{"compound": "triclinic C20H20CdN2O8", "space_group": "P-1, No. 2", "method": "r2SCAN+rVV10", "vertical distance between the top and bottom atoms of a layer [Å]": 5.66, "interlayer d-spacing of the bulk [Å]": 4.23, "closest atomic contact between neighboring layers [Å]": 1.83}